Simulation summary

r2SCAN run on orthorhombic TaZnAl intermetallic (space group Amm2, #38) finished: ρλ product = 32.2 10⁻¹⁶ Ω m², minimum ρλ over the transport axes = 26.5 10⁻¹⁶ Ω m², resistivity–mean free path product along the least favorable axis = 37.1 10⁻¹⁶ Ω m², transport spin polarisation P_t (negative for minority spin) = 0.00 %
r2SCAN run on trigonal hafnium titanium aluminum carbide Hf4TiAl3C7 (space group P3m1, #156) finished: ρλ product = 44.1 10⁻¹⁶ Ω m², minimum ρλ over the transport axes = 29.8 10⁻¹⁶ Ω m², transport spin polarisation P_t (negative for minority spin) = 0.00 %